Computed values

monoclinic HfO2 [P21/c, monoclinic], Ca_Hf-Al_Hf complex; r2SCAN (remark: the host may rearrange around Al_Hf–Ca_Hf(-1)); (3−/−) transition level above the valence band: 1.06 eV